Calculations on AlScAg<sub>2</sub>O<sub>4</sub> (P-3m1) (1 + 1 superlattice) with BEEF-vdW yield an E<sub>form</sub> of -2.13 eV atom⁻¹.
With HSE06 + SOC, we obtain for electrons in WAl5 (P6322) an absolute Seebeck coefficient S(T = 600 K) at doping level N = 1e+18 cm⁻³ of 0 μV K⁻¹, an absolute Seebeck coefficient S(T = 600 K) at doping level N = 1e+20 cm⁻³ of -1 μV K⁻¹ and an absolute Seebeck coefficient S(T = 600 K) at doping level N = 1e+21 cm⁻³ of -3 μV K⁻¹.
Calculations on TlZnLa (P6<sub>3</sub>/mmc) with DFT-r2SCAN (remark: has imaginary modes) yield a largest imaginary phonon frequency of -96 cm^-1 and a maximum phonon frequency of 170 cm^-1.
Calculations on α-WC (at 600 K) with DFT-r2SCAN (remark: metallic, and in good metals electrons carry most of the heat; by r2SCAN, their part is 57 W/(m K) at 300 K; the lattice part leaves out scattering by electrons, so may be too high) yield a κ<sub>L</sub> of 220 W/m·K, a κ<sub>L</sub> (isotopically pure) of 370 W/m·K, a lattice thermal conductivity κ<sub>L</sub> for 100 nm grains of 68 W/m·K, a thermal diffusivity α (lattice only) of 61 mm²/s, a volumetric heat capacity at constant volume of 3.58 MJ/(m³ K) and a heat-capacity-weighted anharmonic phonon linewidth as a percentage of frequency of 0.14.
Calculations on Bi<sub>12</sub>Ru<sub>4</sub>Sr (Im-3) with r²SCAN+rVV10 yield a Drude plasma energy ħΩ_p of 2.10 eV, an RMS Fermi velocity of 2.42 ×10⁵ m/s and a bulk resistivity × electron mean free path of 31.4 ×10⁻¹⁶ Ω m².
With a symmetry test for piezoelectricity, we obtain for W<sub>2</sub>Na<sub>2</sub>O<sub>7</sub> (Cmce) a max. harvester FoM e<sub>31</sub>,f²/ε of 0.0 GPa, a hydrostatic piezoelectric charge coefficient of 0.0 pC/N, a maximum shear piezoelectric coefficient of 0.0 pC/N and a max. thickness-shear k² of 0.0 %.
Calculations on C<sub>12</sub>H<sub>14</sub>O<sub>5</sub>S (P-1) with r²SCAN+rVV10 shifted to the HSE06 gap yield a RI (long-wavelength limit) of 1.63, an electronic part of the relative permittivity (ε<sub>el</sub>) of 2.66, a refractive index at 589 nm of 1.65, a static electronic birefringence of 0.070, an optical anisotropy Δn (589 nm) of 0.075 and an Abbe number (ν<sub>d</sub>) of 62.
Calculations on AlHg<sub>2</sub>AgTe<sub>4</sub> (I-42m) (temperature: 300, bands: hse06, carriers: holes, doping: 19) with strained cells' stresses (r²SCAN+rVV10) yield a longitudinal elastic constant supplied to AMSET of 66 GPa.
With r²SCAN and HSE06, we obtain for ZnAgBaF<sub>6</sub> (C2) an elastic stiffness C46 of -7.1 GPa.
With DFT-r2SCAN, we obtain for Zr5Ni4Al (P4/m) (remark: metallic, and in good metals electrons carry most of the heat) an electronic thermal conductivity κ<sub>e</sub> at room temperature estimated using the Wiedemann-Franz law of 9.5 W/m·K, a K/G of 3.12, a longitudinal acoustic velocity of 5.35 km/s, a shear-wave speed c<sub>s</sub> of 2.53 km/s, a mean sound velocity v<sub>m</sub> of 2.85 km/s, a T<sub>Debye</sub> of 330 K and an amorphous limit of the lattice thermal conductivity of 0.88 W/m·K.
With r²SCAN+rVV10, we obtain for InSrP (P4/nmm) an elastic stiffness C11 of 76.8 GPa, an elastic stiffness C12 of 35.0 GPa, an elastic stiffness C13 of 11.2 GPa, an elastic stiffness C33 of 98.7 GPa, an elastic stiffness C44 of 19.6 GPa and an elastic stiffness C66 of 40.4 GPa.
Calculations on LaKCs<sub>2</sub>Cl<sub>6</sub> (Fm-3m) with DFT-r2SCAN yield a min. optical phonon freq. at Γ (imag. as negative) of -49.18 cm^-1, an orientationally averaged electronic relative permittivity ε<sub>r</sub>,∞ of 2.437, a directionally averaged long-wavelength refractive index of 1.561 and a birefringence Δn (n<sub>e</sub> − n<sub>o</sub>) of 0.000.